Within r2SCAN, CaY2Ga2 (P4/mbm) is found to have an energy above hull of 53 meV/atom, a cohesive energy of 3.76 eV/atom, a states at Fermi level of 0.59 per eV per atom, an unenhanced Sommerfeld coefficient of 7.00 mJ/(mol K²) and a density of 4.60 g/cm³.
Within r2SCAN, NbWMoCr (F-43m) is found to have an energy above hull of 130 meV/atom, a cohesive energy of 5.83 eV/atom, a states at Fermi level of 0.58 per eV per atom, an unenhanced Sommerfeld coefficient of 5.44 mJ/(mol K²), a density of 11.6 g/cm³ and a formation energy with spin-orbit coupling of 0.056 eV/atom.
Within PET-OMAD-S (machine-learned potential), TaW (Cmmm) is found to have a lowest optical phonon at the zone centre (negative if imaginary) of 123.7 cm⁻¹, a mean linear thermal expansion coefficient at 300 K of 6.134 10⁻⁶/K, a mean Grüneisen parameter at 300 K of 1.773, a heat capacity at constant pressure at 300 K of 48.42 J/(mol K) and an entropy at 298.15 K of 72.96 J/(mol K).
Within r2SCAN, Ba2Sr6Mg (Immm) is found to have an energy above hull of 84 meV/atom, a cohesive energy of 1.78 eV/atom, a states at Fermi level of 1.00 per eV per atom, an unenhanced Sommerfeld coefficient of 21.15 mJ/(mol K²) and a density of 2.71 g/cm³.
Within PBEsol+DMFT, Ti3AlN2 MAX phase is found to have an electronic heat capacity coefficient γ of 10.380 mJ/(mol K²).
Ba2YInO5 (Cmc21) was studied in r2SCAN, where its vibrational entropy (50 K) equals 24.3 J/(mol K), its vibrational entropy (100 K) equals 73.8 J/(mol K), its vibrational entropy (200 K) equals 167.4 J/(mol K), its vibrational entropy (298 K) equals 239.4 J/(mol K), its vibrational entropy (600 K) equals 384.3 J/(mol K) and its vibrational entropy (1000 K) equals 495.9 J/(mol K).
YHf2N3 (P-3m1) was studied in r2SCAN, harmonic, at constant volume, where its harmonic heat capacity at 298 K by r2SCAN equals 119.4 J/(mol K).
VMnNi2 (P4/mmm) was studied in r2SCAN, where its energy above hull equals 0.0 meV/atom, its cohesive energy equals 4.55 eV/atom, its states at Fermi level equals 0.38 per eV per atom, its unenhanced Sommerfeld coefficient equals 3.56 mJ/(mol K²) and its density equals 7.93 g/cm³.